Calculated properties

Tc₂NbSi (Fm3̄m) was studied in PBE, where its total spin moment equals 0.00 μB per formula unit. Within PBEsol, CaNbO₄H (P2₁) is found to have a total spin moment of 0.00 μB per formula unit. Within r²SCAN, Ni₇Co (Fm3̄m) is found to have a total spin moment of 6.92 μB per formula unit. Within r2SCAN+U, UNiO₄ (I4̄m2) is found to have a total spin moment of 0.00 μB per formula unit. Within r²SCAN, rock-salt YN (Fm-3m) is found to have a total spin moment of 0.00 μB per formula unit. CsGdZnTe3 (Cmcm) was studied in optB88-vdW (remark: in its own antiferromagnetic order), where its total spin moment equals 0.00 μB per formula unit. PtRhEr₂ (P4/mmm) was studied in r²SCAN (remark: 4f moments left out), where its total spin moment equals 0.00 μB per formula unit. Within vdW-DF, NiNa₂O₂ (P3̄m1) (remark: another spin order may be lower) is found to have a total spin moment of 1.34 μB per formula unit. Within PBEsol, CoFeAl4 (P4/mmm) is found to have a total spin moment of 0.35 μB per formula unit. LiNbO3-type ZnSnO3 (R3c) was studied in r²SCAN, where its total spin moment equals 0.00 μB per formula unit. Within LDA, TlMoTi₂ (P4/mmm) is found to have a total spin moment of 0.00 μB per formula unit. Within r2SCAN+SOC, Mn2InGa (P4/mmm) (remark: another spin order may be lower) is found to have a total spin moment of 7.20 μB per formula unit. AlFe₂W (Fm3̄m) was studied in PBE (remark: not the ground state), where its total spin moment equals 0.91 μB per formula unit. Zr₂ScTe₄ (C2/m) was studied in r2SCAN+rVV10, where its total spin moment equals 0.00 μB per formula unit. Au₅Cr (P2/m) was studied in r2SCAN+rVV10 (remark: not the ground state), where its total spin moment equals 4.37 μB per formula unit. Within r²SCAN, Cu3AgBe2 (Imm2) is found to have a total spin moment of 0.00 μB per formula unit. Within r²SCAN, GaMnRh₂ (P4/mmm) is found to have a total spin moment of 0.00 μB per formula unit. RuWO₄ (P6̄m2) was studied in vdW-DF2, where its total spin moment equals 0.37 μB per formula unit. TeO2F2 (P21/c) was studied in r2SCAN+D4, where its total spin moment equals 0.00 μB per formula unit. Zn₃Rh₄Sb (I4/mmm) was studied in r²SCAN, where its total spin moment equals 0.00 μB per formula unit. CsInMo2O8 (P-3m1) was studied in r²SCAN, where its total spin moment equals 0.00 μB per formula unit. Within r²SCAN, Pd₉Mn₂Zr (P4/mmm) (remark: another spin order may be lower) is found to have a total spin moment of 9.24 μB per formula unit. LiSCN (Pnma) was studied in r²SCAN, where its total spin moment equals 0.00 μB per formula unit. CaRhBi2 (Cmcm) was studied in r²SCAN, where its total spin moment equals 0.00 μB per formula unit.